{"formula": "amorphous Hf51Al34Ti15 oxide", "xc": "r2SCAN+rVV10", "remark": "a learned potential made the glass", "amorphous limit of thermal conductivity (Cahill–Pohl) at 300 K [W/m·K]": 1.1, "glass-limit thermal conductivity from Cahill's formula for T ≫ ΘD [W/m·K]": 1.2, "longitudinal elastic wave speed [km s⁻¹]": 5.45, "transverse speed of sound [km s⁻¹]": 2.85}
{"formula": "NbY₃O₇", "sg": "C222₁", "case": "p-type conduction", "xc": "r2SCAN with spin–orbit coupling", "S (900 K, doping 1e+18 cm⁻³) [μV K⁻¹]": 763, "S (900 K, doping 1e+19 cm⁻³) [μV K⁻¹]": 565, "S (900 K, doping 1e+20 cm⁻³) [μV K⁻¹]": 368, "S (900 K, doping 1e+21 cm⁻³) [μV K⁻¹]": 184}
{"formula": "Cu₂Co₇Y₃", "sg": "R-3m", "xc": "DFT (r2SCAN)", "remark": "metallic, and in good metals electrons carry most of the heat", "B/G": 4.50, "longitudinal elastic wave velocity (vl) [km s⁻¹]": 4.57, "transverse sound velocity [km s⁻¹]": 1.89, "Debye sound velocity vD [km s⁻¹]": 2.14, "θD [K]": 259, "minimal lattice thermal conductivity (k_min) [W/m·K]": 0.77}
{"formula": "lutetium oxyselenide (Lu₂O₂Se)", "sg": "P-3m1", "xc": "DFT (r2SCAN)", "number of electrons in occupied 4p states per Se atom": 4.7, "VBM-referenced center of mass of the occupied Se 4p partial DOS [eV]": -2.17}
{"formula": "NiSc₃Ge₃", "sg": "C2/m", "xc": "DFT (r2SCAN)", "formation enthalpy [eV/atom]": -0.9}
{"formula": "ScTaP₂O₁₂S", "sg": "Cc", "xc": "hybrid DFT (HSE06)", "theoretical electronic band gap [eV]": 4.9}
{"formula": "NiRh₂Cs₂S₄", "sg": "Cmcm", "xc": "PBEsol+DMFT", "largest persistent d-electron local moment in the paramagnet [μ_B]": 0.545, "largest equal-time local magnetic moment of any d shell [μ_B]": 1.262}
{"formula": "InIrSc", "sg": "P-62m", "xc": "DFT (r2SCAN)", "partial DOS of Sc 3d states at EF per eV and Sc atom": 0.70, "partial DOS of Ir 5d states at EF per eV and Ir atom": 0.38, "partial DOS of In 5s states at EF per eV and In atom": 0.030, "partial DOS of In 5p states at EF per eV and In atom": 0.52}